* HgCd$_{4}$SeTe$_{4}$ (R3m), +1.5% equibiaxial strain in (0001), other strain components zero: DFT-r2SCAN (remark: without LO-TO splitting) highest-frequency Γ mode without LO–TO splitting 176 cm-1
* Rb$_{2}$SnH$_{6}$ (P-3m1): MACE-MPA-0 (machine-learned potential) (remark: without LO-TO splitting) highest-frequency Γ mode without LO–TO splitting 1498 cm-1
* In$_{2}$SbS (P4/mmm): PET-OMAD-S (machine-learned potential) (remark: without LO-TO splitting) highest-frequency Γ mode without LO–TO splitting 184 cm-1
* Zn$_{2}$InTaN$_{4}$ (Pmn2$_{1}$): DFT-r2SCAN (remark: without LO-TO splitting) highest-frequency Γ mode without LO–TO splitting 815 cm-1